Simulation summary

compound	space group	case	functional	result
SSe9Sn3V2	P3m1	lattice fixed to that of Ta2Sn3SSe9	DFT (PBEsol)	N(E) within ~0.4 eV of EF 0.428 states/eV per atom; spin polarization near EF 67.61 %; maximum site-projected spin moment 1.365 Bohr magnetons
Mg2Pd3Pt9Sc2	Fmm2	-	r2SCAN+SOC	N(E) within ~0.4 eV of EF 0.750 states/eV per atom